Computed values

Q: What does r2SCAN give for Pd8Al [I4/mmm]?
A: The enthalpy of formation is -0.3 eV/atom.

Task: estimate the r2SCAN+rVV10 result for Cd3Zn2TeSe4 [Imm2].
Answer: mean Bader atomic volume of cadmium 22.2 Å3, mean Bader atomic volume of zinc 15.1 Å3, mean Bader atomic volume of tellurium 41.0 Å3 and mean Bader atomic volume of selenium 32.6 Å3

Q: What does RPA+ on r2SCAN's orbitals give for argon hopping between interstitial positions in zinc-blende InP (q = 0)?
A: The migration barrier in all three dimensions is 1.04 eV.

Task: estimate the r2SCAN+rVV10 result for ML α-In2Se3 (octahedral In down) supported on In(001).
Answer: unrelaxed separation energy per unit area 0.504 J/m2, interfacial separation d_int 2.95 Å and work function Φ of the contact 4.05 eV

Q: What does OFR2 give for TiCoPtAl intermetallic [F-43m]?
A: The net magnetization is 0.5 μ_B/atom.

Task: estimate the r2SCAN result for ZrTi2Fe3 intermetallic [P4/mmm].
Answer: Vzz(Zr) -3.69 ×10²¹ V/m², asymmetry parameter η of the Zr EFG tensor 0.00, Zr NQCC (absolute value) 15.7 MHz, highest nuclear quadrupole resonance frequency of zirconium 4.72 MHz, Vzz(Ti) 0.23 ×10²¹ V/m² and asymmetry parameter η of the Ti EFG tensor 0.00

Q: What does r2SCAN+rVV10 give for RbPb2F5 [Immm]?
A: The theoretical density is 6.77 g/cm³, the energy above the lowest-energy combination of other phases is 50 meV per atom and the atomization energy per atom is 4.04 eV/atom.

Q: What does HSE06 give for Mg2BiSbO6 [R-3]?
A: The V/N is 13 Å^3/atom.

Q: What does r2SCAN give for Mg5TiRh6 intermetallic [Cmmm]?
A: The real part of the dielectric function at 633 nm is -0.94 and the imaginary part of the dielectric constant at a wavelength of 633 nm is 19.

Task: estimate the r2SCAN + SOC result for hole carriers in YSiTe3 [P-31m] (remark: The undoped crystal's own electrons and holes change the coefficient by 10 μV/K or more up to 10¹⁸ per cm³ at 900 K, and the second set's often at heavier doping and lower temperature too. Those values hang on the gap, and on giving electrons and holes the same relaxation time. r2SCAN usually makes a gap too narrow. HSE06 gives these bands a gap of 1.21 eV).
Answer: thermoelectric power (TEP) at 300 K with doping of 1e+18 per cubic centimetre 504 μV/K, thermoelectric power (TEP) at 300 K with doping of 1e+19 per cubic centimetre 309 μV/K, thermoelectric power (TEP) at 300 K with doping of 1e+20 per cubic centimetre 137 μV/K and thermoelectric power (TEP) at 300 K with doping of 1e+21 per cubic centimetre 55 μV/K

Task: estimate the r2SCAN result for EuPt2(SO4)4 [C2/m].
Answer: abs(m_spin) on Eu (SOC) 6.18 Bohr magnetons, abs(m_spin) on Pt (SOC) 0.21 Bohr magnetons and net spin moment with SOC 5.21 μB per formula unit

Q: What does r2SCAN give for zinc-blende GaP [F-43m]?
A: The net magnetization is 0.0 μ_B/atom.

Q: What does r2SCAN with HSE06 band edges give for a vacant sodium site in NaPO3NH3 [P6_3] (remark: further charges may be stable)?
A: The ZPL position for electron capture by a center of charge 0 is 5.22 eV, the reorganisation energy λ for electron capture by a centre of charge 0 is 1.48 eV, the avg. phonon energy (e⁻ capture at q = 0) is 112 meV, the lower bound on the electron–phonon coupling strength (Huang–Rhys S) for electron capture at defect charge 0 is 13.2, the classical barrier height Eb for radiationless electron capture at defect charge 0 is 2.37 eV and the vertical emission energy for radiative electron capture by the 0 state is 3.74 eV.

Q: What does r2SCAN+rVV10 give for P4/mmm MnPt(101)/Fm-3m MgO(100), lattice match 2 (remark: this method failed a lab check: work of separation)?
A: The interfacial work of separation is 1.06 J/m2.

Task: estimate the r2SCAN result for lanthanum iridium sulfide (LaIrS3) [Pnma].
Answer: V/N 20 Å^3/atom

Task: estimate the HSE06 result for K3WBr2Cl6 [C2/m].
Answer: theoretical band gap Eg 1.3 eV